First-principles data

Pt4AgBi (#216)
functional: r²SCAN
Re(ε) at 633 nm: -8.1
imaginary part of the dielectric constant at a wavelength of 633 nm: 28